First-principles data

We ran PBE0 on monoclinic Ag4TaVP2O12 (Cm, no. 8) and found that its computed VBM–CBM gap is 3.48 eV.

We ran GGA-PBEsol on orthorhombic CrTiTaC3 (Imm2, no. 44) (remark: doubtful: it relaxed to a cell whose proportions differ from the given one's by over 8%) and found that its computed VBM–CBM gap is 0.00 eV.

We ran r2SCAN0 on monoclinic BYF (C2/m, no. 12) and found that its computed VBM–CBM gap is 10.79 eV.

When triclinic C2H18CdN2O12S2 (P-1, no. 2) is calculated with B3LYP+SOC, the computed VBM–CBM gap is 6.68 eV.

When tetragonal In2GaP3 (I-4m2, no. 119) is calculated with GW (G0W0@r2SCAN), the computed VBM–CBM gap is 1.66 eV.

When trigonal Nb2Re7 (P-3m1, no. 164) is calculated with sX-LDA, the computed VBM–CBM gap is 0.00 eV.

We ran LDA on Hf5Pt3 (P4/mmm) and found that its computed VBM–CBM gap is 0.00 eV.

When monoclinic K2SbBr5 (C2, no. 5) is calculated with HSE, the computed VBM–CBM gap is 2.33 eV.

When unstrained MnAl6 (Cmcm) is measured, the band gap is 0 eV (metallic, no gap). We ran vdW-DF-cx on orthorhombic MnAl6 (shear strain of +3.6% between the [001] and [100] directions) and found that its computed VBM–CBM gap is 0.00 eV.

We ran r2SCAN+rVV10 on Tl2SnCl2F2 (I4/mmm) and found that its computed VBM–CBM gap is 1.79 eV.

As measured, bulk VO2 (monoclinic, P21/c) has an optical gap of 0.62 eV (semiconducting phase, just below the 340 K transition, optical measurements). When the (101) surface of rutile VO2 (P42/mnm) (9.5 Å film) is calculated with HSE (remark: doubtful), the computed VBM–CBM gap is 0.80 eV.

We ran HSE on MoW3 (P2/m) and found that its computed VBM–CBM gap is 0.00 eV.

We ran HSE on Zr2HgN (Cmcm) and found that its computed VBM–CBM gap is 0.00 eV.

When rhombohedral CaCoF6 (R-3m, no. 166) (fixed BaCoF6 cell) is calculated with HISS, the computed VBM–CBM gap is 3.42 eV.

When CuSbS (Pnma) is calculated with HSE, the computed VBM–CBM gap is 0.72 eV.

When the (100) surface of V8Au (I4/mmm) (17.7 Å film) is calculated with HISS, the computed VBM–CBM gap is 0.00 eV.